{"formula": "thallium scandium nitride TlSc4N3", "sg": "P63/mmc, #194", "xc": "r²SCAN", "unit cell volume [Å³]": 227.7, "number of formula units Z": 2}
{"formula": "Mg2HfZn6", "sg": "P6/mmm", "xc": "vdW-DF", "unit cell volume (9 atoms) [Å³]": 154.3}
{"formula": "CaMgIn", "sg": "P4/nmm", "xc": "PET-OMAD-S (machine-learned potential)", "unit cell volume (Z = 2) [Å³]": 162.8, "volume per atom [Å³]": 27.14}
{"formula": "Co", "sg": "Im-3m, #229", "xc": "PET-OMat-S (machine-learned potential)", "unit cell volume [Å³]": 22.02, "number of atoms in the cell": 2}
{"formula": "NaCo2F6", "sg": "P312", "xc": "r²SCAN+U", "unit cell volume (9 atoms) [Å³]": 113.9}
{"formula": "vanadium oxide V7O12", "sg": "P-1, #2", "xc": "r²SCAN+U", "unit cell volume (Z = 1) [Å³]": 198.7}
{"formula": "iron cobalt boride FeCoB2", "sg": "Pmc21, #26", "xc": "MACE-MPA-0 (machine-learned potential)", "unit cell volume (Z = 2) [Å³]": 61.88}
{"formula": "Mn2InCr3Se8", "sg": "R-3m", "xc": "GGA-PBEsol", "unit cell volume (hexagonal axes, Z = 3) [Å³]": 893.3, "volume per atom [Å³]": 21.27}
{"formula": "TiNb4Te2S6", "sg": "Cmce, #64", "xc": "r²SCAN", "unit cell volume [Å³]": 1021, "number of formula units Z": 4}
{"formula": "RbKMgGeO4", "sg": "I-4", "xc": "GGA-PBEsol", "unit cell volume [Å³]": 258.0, "number of formula units Z": 2}
{"formula": "rhodium nickel germanide Rh2NiGe", "sg": "Fm-3m, #225", "xc": "r²SCAN", "unit cell volume [Å³]": 207.2, "number of formula units Z": 4}
{"formula": "InAsO4", "sg": "Cmcm", "xc": "r²SCAN", "unit cell volume [Å³]": 314.6, "number of formula units Z": 4, "volume per atom [Å³]": 13.11}
{"formula": "tantalum selenide Ta2Se5", "sg": "Cmmm, #65", "xc": "MACE-MPA-0 (machine-learned potential)", "unit cell volume (14 atoms) [Å³]": 394.2, "volume per atom [Å³]": 28.15}
{"formula": "yttrium cobalt boride YCo3B2", "sg": "P6/mmm, #191", "xc": "r²SCAN", "unit cell volume (6 atoms) [Å³]": 64.50}
{"formula": "W", "sg": "P63/mmc", "xc": "LAK", "unit cell volume (2 atoms) [Å³]": 33.21, "volume per atom [Å³]": 16.61}
{"formula": "CsCl-type TiZn", "xc": "MS2", "unit cell volume (Z = 1) [Å³]": 30.02, "volume per atom [Å³]": 15.01}